Simulation summary

compound, symmetry, system, method, remark, result
BaGe2As2, P42mc, As vacancy, DD-RSH-CAM, -, (0/+) defect level above the top of the valence band 0.13 eV; (0/+) defect level below the bottom of the conduction band 0.51 eV; (−/0) defect level above the top of the valence band 0.28 eV; (−/0) defect level below the bottom of the conduction band 0.37 eV
MgSnN₂, I4̄2d, Sn self-interstitial (Snᵢ), DFT-HSE06, further charges may be stable, (0/+) defect level above the top of the valence band 2.15 eV; (0/+) defect level below the bottom of the conduction band 0.03 eV
CsYCdSe₃, Cmcm, "N substituting for Se (N_Se), Wyckoff 4c, x = 0, y = 0.94, z = 0.25", DFT-HSE06, -, (2+/3+) defect level above the top of the valence band 0.01 eV; (2+/3+) defect level below the bottom of the conduction band 3.13 eV; (−/0) defect level above the top of the valence band 0.50 eV; (−/0) defect level below the bottom of the conduction band 2.64 eV
a-Al₀.₅N₀.₅, -, "Sc substituting for Al (Sc_Al), avg. over sites", DFT-r2SCAN, the same calculation in HSE06 failed its lab check in oxides; a learned potential made the glass, (0/+) defect level above the top of the valence band -0.01 eV; (−/0) defect level above the top of the valence band 2.80 eV
Ga7AlSb8, F-43m, "Sb vacancy, site 16e at 0.37 0.37 0.37", r²SCAN+rVV10 with HSE06 band edges, further charges may be stable, (2−/+) defect level above the top of the valence band 0.35 eV; (2−/+) defect level below the bottom of the conduction band 0.57 eV; (3−/2−) defect level above the top of the valence band 0.42 eV; (3−/2−) defect level below the bottom of the conduction band 0.51 eV
IrSbAs, P2₁/c, Si substituting for As (Si_As), DFT-HSE06, -, (−/0) defect level above the top of the valence band 0.00 eV; (−/0) defect level below the bottom of the conduction band 1.27 eV
diamond (C), -, substitutional Si next to substitutional Al (Si_C–Al_C), DFT-r2SCAN, -, (0/+) defect level above the top of the valence band 2.12 eV; (−/0) defect level above the top of the valence band 2.76 eV; (3−/−) defect level above the top of the valence band 4.55 eV
LaCuHf₂N₄, Cmcm, Mg substituting for Cu (Mg_Cu), DFT-HSE06, further charges may be stable, (0/+) defect level above the top of the valence band 1.01 eV; (0/+) defect level below the bottom of the conduction band 0.00 eV
coesite (SiO₂), -, "As substituting for Si (As_Si), Wyck. 8f, x/a = 0.22, y/b = 0.41, z/c = 0.46", r²SCAN with HSE06 band edges, -, (0/+) defect level above the top of the valence band 4.27 eV; (0/+) defect level below the bottom of the conduction band 3.44 eV; (−/0) defect level above the top of the valence band 4.27 eV; (−/0) defect level below the bottom of the conduction band 3.44 eV
Al₂Se₃, Cc, "Se-on-Al antisite defect (Se_Al), 4a (0.03, 0.25, 0.5)", r²SCAN+rVV10 with HSE06 band edges, -, (3−/2−) defect level above the top of the valence band 2.31 eV; (3−/2−) defect level below the bottom of the conduction band 0.66 eV
PbUO₂(SeO₃)₂, Pmc2₁, "missing O atom (v_O), Wyckoff 4c, x = 0.35, y = 0.35, z = 0.61", DD-RSH-CAM, further charges may be stable, (+/2+) defect level above the top of the valence band 2.70 eV; (+/2+) defect level below the bottom of the conduction band 2.68 eV; (0/+) defect level above the top of the valence band 2.87 eV; (0/+) defect level below the bottom of the conduction band 2.51 eV
Mg₂Ga₂SeS₄, P3̄m1, "F substituting for S (F_S), crystallographic site 2d, x/a = 1/3, y/b = 2/3, z/c = 0.81", DFT-HSE06, -, (−/+) defect level above the top of the valence band 0.73 eV; (−/+) defect level below the bottom of the conduction band 0.61 eV
Te₂O₃F₂, P1̄, "missing F atom (v_F), 2i site at (0.39, 0.8, 0.52)", r²SCAN+rVV10 with HSE06 band edges, further charges may be stable, (−/+) defect level above the top of the valence band 2.86 eV; (−/+) defect level below the bottom of the conduction band 1.80 eV
Zn₃SeS₂, Cc, "Se-on-Zn antisite defect (Se_Zn), 4a (0.02, 0.41, 0.01)", r²SCAN with HSE06 band edges, -, (+/2+) defect level above the top of the valence band 0.29 eV; (+/2+) defect level below the bottom of the conduction band 2.69 eV; (0/+) defect level above the top of the valence band 0.90 eV; (0/+) defect level below the bottom of the conduction band 2.08 eV; (−/0) defect level above the top of the valence band 2.00 eV; (−/0) defect level below the bottom of the conduction band 0.99 eV
amorphous MgAl2O4, -, "Sb on Al's site, mean over sites", DFT-r2SCAN, the same calculation in HSE06 failed its lab check; a learned potential made the glass, (+/2+) defect level above the top of the valence band 1.75 eV; (0/+) defect level above the top of the valence band 1.09 eV; (−/0) defect level above the top of the valence band 4.00 eV; (0/2+) defect level above the top of the valence band 1.42 eV
CdZn3Se4, P-43m, Se vacancy, DFT-HSE06, -, (0/2+) defect level above the top of the valence band 1.34 eV; (0/2+) defect level below the bottom of the conduction band 0.76 eV
cuprite Cu₂O, -, F substituting for O (F_O), r²SCAN with HSE06 band edges, -, (−/0) defect level above the top of the valence band 1.03 eV; (−/0) defect level below the bottom of the conduction band 1.00 eV
MgCd2S3, Imm2, Cd on Mg's site, DD-RSH-CAM, further charges may be stable, (0/2+) defect level above the top of the valence band 0.38 eV; (0/2+) defect level below the bottom of the conduction band 3.12 eV
Ag₂VO₂(AsO₄), P1̄, Ni substituting for vanadium (Ni_V), DFT-HSE06, -, (2−/−) defect level above the top of the valence band 1.59 eV; (2−/−) defect level below the bottom of the conduction band 1.32 eV; (3−/2−) defect level above the top of the valence band 1.65 eV; (3−/2−) defect level below the bottom of the conduction band 1.26 eV
IrF3, R-3c, F vacancy, r²SCAN with HSE06 band edges, further charges may be stable, (−/0) defect level above the top of the valence band 1.62 eV; (−/0) defect level below the bottom of the conduction band 1.60 eV
monoclinic ZrO2, P21/c, vacancy of O next to interstitial H, PBE0, -, (2−/−) defect level above the top of the valence band 5.47 eV
ordered CdSe₀.₂S₀.₈, R3m, missing Se atom (v_Se), r²SCAN+rVV10 with HSE06 band edges, further charges may be stable, (0/2+) defect level above the top of the valence band 0.61 eV; (0/2+) defect level below the bottom of the conduction band 1.10 eV
Sr₇GeN₆, Pbcn, "Ge-on-N antisite defect (Ge_N), on the 8d position, fractional coordinates 0.04, 0.4, 0.36", r²SCAN with HSE06 band edges, further charges may be stable, (2+/3+) defect level above the top of the valence band 0.36 eV; (2+/3+) defect level below the bottom of the conduction band 1.79 eV; (−/0) defect level above the top of the valence band 1.50 eV; (−/0) defect level below the bottom of the conduction band 0.65 eV
GeSe₂, Fdd2, missing Se atom (v_Se), DFT-HSE06, "further charges may be stable; From another starting structure this defect rearranged the whole cell, so a lower form exists, its energies are upper limits, and its levels may be wrong", (0/2+) defect level above the top of the valence band 0.61 eV; (0/2+) defect level below the bottom of the conduction band 1.87 eV; (−/0) defect level above the top of the valence band 1.85 eV; (−/0) defect level below the bottom of the conduction band 0.64 eV; (2−/−) defect level above the top of the valence band 1.97 eV; (2−/−) defect level below the bottom of the conduction band 0.51 eV